{"compound": "glassy Ta–O (28.6 at.% Ta and 71.4 at.% O)", "system": "Ga_Ta center, mean over sites", "method": "HSE", "remark": "this method missed its lab check; a learned potential made the glass; only 3 of 6 sites gave a value", "vertical transition level (-4 → -3) relative to the valence band maximum [eV]": 2.17, "vertical defect level below E_c, charge state -4 to -3 [eV]": 2.67}
{"compound": "NbNiSe3", "space_group": "P21/m", "method": "r2SCAN+rVV10", "interband ε_2 at 3 eV": 9.0, "interband ε_2 at 5 eV": 6.1}
{"compound": "Nb₀.₂₅Mn₀.₇₅B₂", "space_group": "P6/mmm", "system": "configurationally random alloy", "method": "r²SCAN", "alloy formation energy relative to the end members [meV atom⁻¹]": 39.7, "symmetric Margules parameter W [eV per shared site]": 0.635, "mass density [g/cc]": 5.65, "departure of the cell volume from Vegard's law (positive if larger) [%]": 2.7}
{"compound": "Mn₃CoO₈", "space_group": "R3̄m", "system": "at 600 K", "method": "r2SCAN+U+rVV10", "phonon frequency below which 50% of the heat is carried [1/cm]": 137, "phonon frequency below which 90% of the heat is carried [1/cm]": 306}
{"compound": "MgSnO2", "space_group": "I4mm", "method": "MACE-MPA-0+D3(BJ) (machine-learned potential)", "average volume per atom [Å3/atom]": 17.0}
{"compound": "Na2S", "space_group": "Pnma", "system": "electrons", "method": "r2SCAN+SOC", "Seebeck coefficient (1e+18 cm⁻³ doping, 300 K) [μV/K]": -333, "Seebeck coefficient (1e+19 cm⁻³ doping, 300 K) [μV/K]": -151, "Seebeck coefficient (1e+20 cm⁻³ doping, 300 K) [μV/K]": -42}
{"compound": "La2TiPd3As4", "space_group": "P-4m2", "method": "r²SCAN", "lanthanum electric field gradient (V_zz) [×10²¹ V/m²]": 0.15, "lanthanum electric field gradient (EFG) asymmetry parameter": 0.01, "La quadrupolar coupling constant C_Q (absolute value) [MHz]": 0.728, "highest-frequency La NQR line [MHz]": 0.156, "titanium electric field gradient (V_zz) [×10²¹ V/m²]": -1.53, "titanium electric field gradient (EFG) asymmetry parameter": 0.00}
{"compound": "fluorite-type Sn₂Pt", "system": "+2% biaxial strain in the (111) plane", "method": "optB88-vdW", "lowest optical-branch frequency at the BZ center (negative for an imaginary mode) [1/cm]": 101.7}